{"formula": "A-site-ordered perovskite AgCu3V4O12", "xc": "r2SCAN", "cell volume V [Å³]": 381.2, "number of formula units Z": 2}
{"formula": "Y2ZrNi4Si6", "sg": "I4/mmm, no. 139", "xc": "PBE", "unit cell volume [Å³]": 420.7, "number of formula units Z": 2}